{"formula": "O60Al40 glass", "case": "Sb replacing Al (Sb(Al)), mean across sites", "xc": "HSE06", "remark": "this method missed its lab check; a learned potential made the glass", "vertical level above valence band (charge +2 to +1) [eV]": 4.36, "vertical level below conduction band (charge +2 to +1) [eV]": 1.10, "vertical level above valence band (charge +1 to +2) [eV]": 0.65, "vertical level below conduction band (charge +1 to +2) [eV]": 4.82, "vertical level above valence band (charge +1 to 0) [eV]": 3.95, "vertical level below conduction band (charge +1 to 0) [eV]": 1.51}
{"formula": "O66.67Hf33.33 glass", "case": "Si replacing O (Si(O)), mean across sites", "xc": "HSE06", "remark": "this method missed its lab check; a learned potential made the glass", "vertical level above valence band (charge +1 to +2) [eV]": 2.22, "vertical level below conduction band (charge +1 to +2) [eV]": 3.44, "vertical level above valence band (charge +1 to 0) [eV]": 4.52, "vertical level below conduction band (charge +1 to 0) [eV]": 1.13, "vertical level above valence band (charge 0 to +1) [eV]": 2.75, "vertical level below conduction band (charge 0 to +1) [eV]": 2.90}
{"formula": "O60La40 glass", "case": "C interstitial (C(i)), mean across sites", "xc": "HSE06", "remark": "this method missed its lab check; a learned potential made the glass", "vertical level above valence band (charge 0 to +1) [eV]": 1.77, "vertical level below conduction band (charge 0 to +1) [eV]": 3.02, "vertical level above valence band (charge 0 to -1) [eV]": 4.12, "vertical level below conduction band (charge 0 to -1) [eV]": 0.61, "vertical level above valence band (charge -1 to 0) [eV]": 2.10, "vertical level below conduction band (charge -1 to 0) [eV]": 2.69}
{"formula": "Si40N40O20 glass", "case": "Mn replacing Si (Mn(Si)), mean across sites", "xc": "HSE06", "remark": "this method missed its lab check in oxides; a learned potential made the glass; only 2 of 6 sites gave a value", "vertical level above valence band (charge 0 to +1) [eV]": -0.13, "vertical level below conduction band (charge 0 to +1) [eV]": 5.01}
{"formula": "O62.5Al25Hf12.5 glass", "case": "H replacing O (H(O)), mean across sites", "xc": "HSE06", "remark": "this method missed its lab check; a learned potential made the glass; only 1 of 6 sites gave a value", "vertical level above valence band (charge +1 to 0) [eV]": 5.94, "vertical level below conduction band (charge +1 to 0) [eV]": 0.04, "vertical level above valence band (charge 0 to -1) [eV]": 5.84, "vertical level below conduction band (charge 0 to -1) [eV]": -0.33}
{"formula": "amorphous TeO2", "case": "N on O's site, mean over sites", "xc": "HSE06", "remark": "this method missed its lab check; a learned potential made the glass", "vertical level above valence band (charge 0 to -1) [eV]": 2.28, "vertical level below conduction band (charge 0 to -1) [eV]": 1.64, "vertical level above valence band (charge -1 to 0) [eV]": 0.20, "vertical level below conduction band (charge -1 to 0) [eV]": 3.73}
{"formula": "O66.67Ti33.33 glass", "case": "La replacing Ti (La(Ti)), mean across sites", "xc": "HSE06", "remark": "this method missed its lab check; a learned potential made the glass; only 1 of 6 sites gave a value", "vertical level above valence band (charge -1 to 0) [eV]": 0.20, "vertical level below conduction band (charge -1 to 0) [eV]": 4.03}
{"formula": "amorphous LaAlO3", "case": "Si on Al's site, mean over sites", "xc": "HSE06", "remark": "this method missed its lab check; a learned potential made the glass", "vertical level above valence band (charge -1 to 0) [eV]": 1.59, "vertical level below conduction band (charge -1 to 0) [eV]": 3.68}
{"formula": "amorphous Ga2O3", "case": "S on O's site, mean over sites", "xc": "HSE06", "remark": "this method missed its lab check; a learned potential made the glass; only 2 of 6 sites gave a value", "vertical level above valence band (charge +1 to +2) [eV]": 0.10, "vertical level below conduction band (charge +1 to +2) [eV]": 3.67}
{"formula": "O63.64La18.18Hf18.18 glass", "case": "O self-interstitial (O(i)), mean across sites", "xc": "HSE06", "remark": "this method missed its lab check; a learned potential made the glass; only 1 of 6 sites gave a value", "vertical level above valence band (charge -1 to 0) [eV]": -0.13, "vertical level below conduction band (charge -1 to 0) [eV]": 5.53}
{"formula": "O66.67Hf16.67Si16.67 glass", "case": "Ti replacing Si (Ti(Si)), mean across sites", "xc": "HSE06", "remark": "this method missed its lab check; a learned potential made the glass", "vertical level above valence band (charge -1 to 0) [eV]": 3.27, "vertical level below conduction band (charge -1 to 0) [eV]": 2.66, "vertical level above valence band (charge -2 to -1) [eV]": 3.12, "vertical level below conduction band (charge -2 to -1) [eV]": 2.84}
{"formula": "O60Y40 glass", "case": "Sr replacing Y (Sr(Y)), mean across sites", "xc": "HSE06", "remark": "this method missed its lab check; a learned potential made the glass; only 1 of 6 sites gave a value", "vertical level above valence band (charge -1 to 0) [eV]": -0.18, "vertical level below conduction band (charge -1 to 0) [eV]": 5.40}
{"formula": "O66.67Zr33.33 glass", "case": "Ca replacing Zr (Ca(Zr)), mean across sites", "xc": "HSE06", "remark": "this method missed its lab check; a learned potential made the glass; only 1 of 6 sites gave a value", "vertical level above valence band (charge -2 to -1) [eV]": 0.11, "vertical level below conduction band (charge -2 to -1) [eV]": 5.12}
{"formula": "O66.67Si33.33 glass", "case": "H replacing O (H(O)), mean across sites", "xc": "HSE06", "remark": "this method missed its lab check; a learned potential made the glass; HSE06 spreads holes too much in silica", "vertical level above valence band (charge 0 to +1) [eV]": 1.83, "vertical level below conduction band (charge 0 to +1) [eV]": 5.67, "vertical level above valence band (charge 0 to -1) [eV]": 7.32, "vertical level below conduction band (charge 0 to -1) [eV]": 0.17, "vertical level above valence band (charge -1 to 0) [eV]": 3.36, "vertical level below conduction band (charge -1 to 0) [eV]": 4.13}
{"formula": "O62.5Al25Si12.5 glass", "case": "Cr replacing Al (Cr(Al)), mean across sites", "xc": "HSE06", "remark": "this method missed its lab check; a learned potential made the glass; HSE06 spreads holes too much in silica; only 2 of 6 sites gave a value", "vertical level above valence band (charge +1 to +2) [eV]": -0.86, "vertical level below conduction band (charge +1 to +2) [eV]": 6.65}
{"formula": "O60In40 glass", "case": "vanadium replacing In, mean across sites", "xc": "HSE06", "remark": "this method missed its lab check; a learned potential made the glass", "vertical level above valence band (charge +1 to +2) [eV]": 0.57, "vertical level below conduction band (charge +1 to +2) [eV]": 1.55, "vertical level above valence band (charge 0 to +1) [eV]": 1.18, "vertical level below conduction band (charge 0 to +1) [eV]": 0.94}